| formula | symmetry | case | functional | remark | result |
|---|---|---|---|---|---|
| GaAlN2 | Pmc21 | interstitial N | HSE06 | further charges may be stable | transition level above valence band (+3/+2) 0.13 eV; transition level below conduction band (+3/+2) 4.24 eV; transition level above valence band (+2/+1) 0.39 eV; transition level below conduction band (+2/+1) 3.98 eV; transition level above valence band (+1/0) 2.26 eV; transition level below conduction band (+1/0) 2.12 eV |
| Li8Ta2O9 | P-1 | Dy on Li's site, site 2i at 0.29 0.63 0.05 | r2SCAN with HSE06 band edges | further charges may be stable; 4f levels left out | transition level above valence band (+2/+1) 4.73 eV; transition level below conduction band (+2/+1) 0.83 eV; transition level above valence band (+1/0) 5.05 eV; transition level below conduction band (+1/0) 0.51 eV |